First-principles data

cubic intermetallic CrCu3 (space group Pm-3m)
functional: HSE06
remark: not the ground state
net moment per formula unit: 4.60 μB

orthorhombic Cl2 Cr1 O2 Ti1 (space group Pmm2)
functional: LDA
remark: another spin order may be lower
magnetic moment: 3.99 μB/formula unit